{"formula": "HfMoSi2C4", "sg": "P3m1", "xc": "PBEsol+DMFT", "largest long-lived d-shell local moment in the paramagnetic state [μ_B]": 0.114, "maximum short-time (τ = 0) d-shell moment [μ_B]": 1.734, "quasiparticle mass enhancement": 1.060}
{"formula": "Co4RhTi", "sg": "F-43m", "case": "neutral vacant Rh site, 24-atom supercell", "xc": "PBEsol+DMFT", "largest long-lived d-shell local moment in the paramagnetic state [μ_B]": 0.600, "maximum short-time (τ = 0) d-shell moment [μ_B]": 1.608}
{"formula": "HfNiPt2", "sg": "I4/mmm", "xc": "PBEsol+DMFT", "largest long-lived d-shell local moment in the paramagnetic state [μ_B]": 0.208, "maximum short-time (τ = 0) d-shell moment [μ_B]": 1.020, "quasiparticle mass enhancement": 1.382}
{"formula": "AgPdS4V2", "sg": "P-3m1", "xc": "PBEsol+DMFT", "largest long-lived d-shell local moment in the paramagnetic state [μ_B]": 0.212, "maximum short-time (τ = 0) d-shell moment [μ_B]": 1.815}
{"formula": "Rh3Ta", "case": "(111) slab, ~11 Å thick, outermost Rh replaced by Co", "xc": "PBEsol+DMFT", "largest long-lived d-shell local moment in the paramagnetic state [μ_B]": 0.676, "maximum short-time (τ = 0) d-shell moment [μ_B]": 1.583, "quasiparticle mass enhancement": 1.846}
{"formula": "Cu2Ni7", "sg": "P-62m", "case": "(10-10) surface, slab thickness = 11.7 Å", "xc": "PBEsol+DMFT", "largest long-lived d-shell local moment in the paramagnetic state [μ_B]": 0.534, "maximum short-time (τ = 0) d-shell moment [μ_B]": 1.035, "quasiparticle mass enhancement": 2.642}
{"formula": "rhombohedral lanthanum iron oxide", "sg": "R-3c", "xc": "PBEsol+DMFT", "largest long-lived d-shell local moment in the paramagnetic state [μ_B]": 4.638, "maximum short-time (τ = 0) d-shell moment [μ_B]": 4.670}
{"formula": "BiMnO4", "case": "(110) slab, approximately 8 Å thick, indexed in the ordered unit cell, with S on the outermost O sites", "xc": "PBEsol+DMFT", "largest long-lived d-shell local moment in the paramagnetic state [μ_B]": 2.546, "maximum short-time (τ = 0) d-shell moment [μ_B]": 2.859}